First-principles data

r²SCAN gives YRhIr2B (space group P4/mmm, no. 123) an Y 4d partial density of states at the Fermi level per eV per Y atom of 0.043, a Rh 4d partial density of states at the Fermi level per eV per Rh atom of 1.05, an Ir 5d partial density of states at the Fermi level per eV per Ir atom of 0.83 and a B 2p partial density of states at the Fermi level per eV per B atom of 0.023.

r²SCAN gives Sc4NSe2S (space group P2/m, no. 10) a Sc 3d partial density of states at the Fermi level per eV per Sc atom of 0.68, a N 2p partial density of states at the Fermi level per eV per N atom of 0.043, a Se 4p partial density of states at the Fermi level per eV per Se atom of 0.075 and a S 3p partial density of states at the Fermi level per eV per S atom of 0.040.

r²SCAN predicts that SrCaAu2As2 (space group P-3m1) has a Sr 4d partial density of states at the Fermi level per eV per Sr atom of 0.014, a Ca 3d partial density of states at the Fermi level per eV per Ca atom of 0.012, an Au 5d partial density of states at the Fermi level per eV per Au atom of 0.014, an As 4s partial density of states at the Fermi level per eV per As atom of 0.006 and an As 4p partial density of states at the Fermi level per eV per As atom of 0.043.

r²SCAN predicts that SrPd4Ga8 (space group I4/mmm, no. 139) has a Sr 4d partial density of states at the Fermi level per eV per Sr atom of 0.52, a Pd 4d partial density of states at the Fermi level per eV per Pd atom of 0.23, a Ga 4s partial density of states at the Fermi level per eV per Ga atom of 0.085 and a Ga 4p partial density of states at the Fermi level per eV per Ga atom of 0.23.

r²SCAN predicts that Ti4ZnC2Sb (space group P-6m2) has a Ti 3d partial density of states at the Fermi level per eV per Ti atom of 0.70, a Zn 3d partial density of states at the Fermi level per eV per Zn atom of 0.016, a C 2p partial density of states at the Fermi level per eV per C atom of 0.071, a Sb 5s partial density of states at the Fermi level per eV per Sb atom of 0.035 and a Sb 5p partial density of states at the Fermi level per eV per Sb atom of 0.41.

r²SCAN predicts that BaSrIn4 (space group Imm2, no. 44) has a Ba 5d partial density of states at the Fermi level per eV per Ba atom of 0.18, a Sr 4d partial density of states at the Fermi level per eV per Sr atom of 0.15, an In 5s partial density of states at the Fermi level per eV per In atom of 0.037 and an In 5p partial density of states at the Fermi level per eV per In atom of 0.16.

r²SCAN predicts that Y2ZnGa (space group P4/mmm, no. 123) has an Y 4d partial density of states at the Fermi level per eV per Y atom of 0.94, a Zn 3d partial density of states at the Fermi level per eV per Zn atom of 0.017, a Ga 4s partial density of states at the Fermi level per eV per Ga atom of 0.027 and a Ga 4p partial density of states at the Fermi level per eV per Ga atom of 0.21.

r²SCAN gives Nb10Si7 (space group P-31m, no. 162) a Nb 4d partial density of states at the Fermi level per eV per Nb atom of 0.80 and a Si 3p partial density of states at the Fermi level per eV per Si atom of 0.11.